Calculated properties

C4H6N6O3 in #15 by r2SCAN+D3(BJ) (remark: doubtful) → cell volume V (76 atoms) 712.1 Å³, volume per atom 9.370 Å³
hcp Al by PET-OMat-S (machine-learned potential) → cell volume V 33.03 Å³, number of atoms in the cell 2
RhCuAl2 in #225 by r2SCAN+rVV10 → cell volume V 209.0 Å³, number of atoms in the cell 16, volume per atom 13.06 Å³
Bi3As5Te6 in #6 by MACE-MPA-0 (machine-learned potential) → cell volume V (14 atoms) 427.0 Å³
ordered Mg0.75Zn0.25O in #166 by PBEsol → cell volume V (hexagonal axes, 24 atoms) 231.7 Å³
NaF2H in #166 by PBE → cell volume V (hexagonal axes) 151.1 Å³, number of formula units Z 3
HfIrSi2 in #31 by HSE12s → cell volume V 120.6 Å³, number of atoms in the cell 8
RuIr2Co in #139 by PBEsol → cell volume V 103.6 Å³, number of atoms in the cell 8
Na4Ag4SeSTe2 in I4mm by r2SCAN → cell volume V 554.7 Å³, number of atoms in the cell 24
NaCaLaCl6 in #143 by WC → cell volume V (Z = 1) 206.8 Å³
fluorite-type CoSi2 by PBE → cell volume V 153.8 Å³, number of formula units Z 4
ScTi6Ta in P-6m2 by PBE → cell volume V 145.2 Å³, number of atoms in the cell 8, volume per atom 18.15 Å³
InSn4Te5 in I4/m by r2SCAN → cell volume V 637.8 Å³, number of formula units Z 2, volume per atom 31.89 Å³
Mn3Sn in P63/mmc by PBEsol → cell volume V (Z = 2) 106.2 Å³
Fe in Fm-3m by SevenNet-l3i5 (machine-learned potential) → cell volume V 42.63 Å³, number of atoms in the cell 4
Be2Zn5S7 in #160 by r2SCAN → cell volume V (hexagonal axes) 761.2 Å³, number of formula units Z 3
fluorite-type SnO2 in #225 by LAK → cell volume V (12 atoms) 132.9 Å³
ZrAl6 in #225 by LDA → cell volume V (Z = 4) 504.0 Å³, volume per atom 18.00 Å³
TaCoIr in #47 by r2SCAN → cell volume V 168.0 Å³, number of formula units Z 4
La2BiBr2 in #166 by vdW-DF3-opt2 → cell volume V (hexagonal axes) 524.4 Å³, number of atoms in the cell 15
Fe3CoPdIr in #156 by LDA → cell volume V 71.64 Å³, number of formula units Z 1
Hf5Zn in P4/mmm by WC → cell volume V 121.0 Å³, number of atoms in the cell 6
WP in #187 by rVV10 → cell volume V (Z = 1) 30.00 Å³
Au2Cu in P-1 by PET-MAD-S 1.6 (machine-learned potential) → cell volume V (Z = 1) 47.26 Å³
TiCrNb2C4 in #12 by MACE-MPA-0 (machine-learned potential) → cell volume V (Z = 2) 165.9 Å³, volume per atom 10.37 Å³
D019 V3Sn by PET-OMAD-S (machine-learned potential) → cell volume V (Z = 2) 120.0 Å³
Bi2Ta2O7 in #227 by PET-OMat-S (machine-learned potential) → cell volume V (Z = 8) 1250 Å³, volume per atom 14.20 Å³
TiTaNb2 in #47 by LDA → cell volume V (4 atoms) 66.85 Å³, volume per atom 16.71 Å³
Li3CaPt2SnBi in #115 by r2SCAN → cell volume V (8 atoms) 146.8 Å³
L21 Ru2TiGe by r2SCAN → cell volume V 221.4 Å³, number of atoms in the cell 16
Al4NPAs2 in #156 by GFN1-xTB (tight binding) → cell volume V 154.2 Å³, number of atoms in the cell 8, volume per atom 19.27 Å³
Ba2NiSbO6 in #166 by r2SCAN+U → cell volume V (hexagonal axes, 60 atoms) 844.2 Å³, volume per atom 14.07 Å³